Mn5CuO12 (No. 12) | r²SCAN+U+rVV10 | intralayer hole effective mass: 5.1 mₑ | valence-band density-of-states effective mass: 6.6 mₑ | effective density of states for holes at T = 300 K: 4.2e+20 cm⁻³ | E(VB) − E(VB−1) in the spin channel of the valence-band maximum: 0.35 eV | separation of the valence-band edges of the two spin channels: 0.16 eV